[r²SCAN shifted to the HSE06 gap] rhombohedral Nb6YKF18 (R3, rhombohedral): calculated offset of the absorption onset above the band gap = 0.00 eV, absorption threshold for vertical transitions at α = 10 μm⁻¹ = 2.23 eV, α_direct at λ = 589 nm = 0.00 per μm, ideal solar cell efficiency for a 0.5 μm thick absorber with direct absorption only = 9.2 %
[PBEsol] orthorhombic CoIn4 (Ibam, orthorhombic): incompressibility = 64 GPa
[r2SCAN] Au11In9 (C2/m): formation energy per atom = -0.21 eV atom⁻¹
[r²SCAN+rVV10] CdI2-type TiTe2: single-axis rms displacement u_rms (Ti, 298 K) = 0.097 angstrom, single-axis rms displacement u_rms (Te, 298 K) = 0.087 angstrom
[r2SCAN] monoclinic RuGdO4 (C2/c, monoclinic): m*_DOS (electrons) = 3.2 m_0, effective density of states for electrons at T = 300 K = 1.4e+20 per cm³, splitting between the lowest CB and the next like-spin CB = 0.33 eV, hole eff. mass = 8.7 m_0, hole density-of-states effective mass = 8.0 m_0, 300 K effective density of valence-band states NV = 5.6e+20 per cm³
[r²SCANh] rhombohedral W2Pb3O9 (R-3m, rhombohedral): average volume per atom = 13.1 Å³ per atom
[r2SCAN] triclinic TiK4O4 (P-1, triclinic): electric field gradient (EFG) Vzz at titanium nuclei = -1.94 ×10²¹ V/m², EFG asymmetry (Ti) = 0.99, absolute value of the nuclear quadrupole coupling constant of titanium = 11.6 MHz, highest Ti NQR frequency = 2.23 MHz
[r2SCAN] Hf5SnGe2 (I4/mcm): bulk resistivity times mean free path along the axis where the product is largest = 25.7 ×10⁻¹⁶ Ω m²
[AM05] tetragonal BiSc2La2Sb (I4mm, tetragonal) (remark: without LO-TO splitting): highest phonon wavenumber at q = 0 (without LO–TO splitting) = 224 cm⁻¹
[r²SCAN+rVV10] orthorhombic Pt3Cs2Po4 (Fmmm, orthorhombic): electric field gradient (EFG) Vzz at cesium nuclei = 6.70 ×10²¹ V/m², EFG asymmetry (Cs) = 0.36, absolute value of the nuclear quadrupole coupling constant of cesium = 0.556 MHz, highest Cs NQR frequency = 0.117 MHz, electric field gradient (EFG) Vzz at polonium nuclei = -4.44 ×10²¹ V/m², EFG asymmetry (Po) = 0.66
[r2SCAN] tetragonal Cu2ScYAs4 (P4mm, tetragonal): N(EF) = 0.21 per eV per atom
[PBEsol+DMFT] tetragonal NbZr4C4 (I4/m, tetragonal): calculated energy band gap = 0.00 eV